Simulation summary

According to PBEsol + spin-orbit coupling, Zr₅Sn₃B (space group P6₃/mcm, hexagonal) has a plasma energy (a) of 1.8 eV and a plasma energy (c) of 3.8 eV.

According to r2SCAN+U, CoSb2O6 (space group P321) has an electrons per atom (filled shells, Co 3d) of 7.2, a band centre from the valence band top (filled shells, Co 3d) of -2.27 eV, an electrons per atom (filled shells, Sb 5s) of 0.7, a band centre from the valence band top (filled shells, Sb 5s) of -9.32 eV, an electrons per atom (filled shells, Sb 5p) of 1.1 and a band centre from the valence band top (filled shells, Sb 5p) of -5.96 eV.